Computed values

We ran r²SCAN+rVV10 on Ba₄AgZn in P4/mmm, #123 and found that its saturation magnetisation μ_0M_s is 0.031 T and its spin polarization ratio at the Fermi level is -1 %. When Cs₂KPu₃O₁₂ in R3̄m, #166 is calculated with DFT-r2SCAN, the saturation magnetisation μ_0M_s is 0.035 T. We ran DFT-r2SCAN on Co₂HfGa in P4/mmm, #123 and found that its saturation magnetisation μ_0M_s is 0.22 T and its spin polarization ratio at the Fermi level is 89 %. In experiments on Co2HfGa (Fm-3m), the saturation moment per atom is 0.135 μB (at 4.2 or 5 K). We ran DFT-r2SCAN on Ti₉Cr₄Ni in P6₃/mmc, #194 and found that its saturation magnetisation μ_0M_s is 0.081 T and its spin polarization ratio at the Fermi level is -58 %. We ran DFT-r2SCAN on HfTi₂InC in P4/mmm, #123 and found that its saturation magnetisation μ_0M_s is 0.062 T and its spin polarization ratio at the Fermi level is 11 %. When Pb₂EuAl₃O₈ in Pn3̄m, #224 is calculated with DFT-r2SCAN, the saturation magnetisation μ_0M_s is 0.33 T. We ran r²SCAN+rVV10 on BaSr3Ni in Pmn21 and found that its saturation magnetisation μ_0M_s is 0.018 T and its spin polarization ratio at the Fermi level is -1 %. When LiPbTiF₆ in Cc, #9 is calculated with r²SCAN+U, the saturation magnetisation μ_0M_s is 0.092 T.